Computed values

According to r2SCAN, Sc13Zr2N16 in I4/mmm (remark: the magnetic order is undecided) has a net magnetic moment of 0.81 μB per formula unit.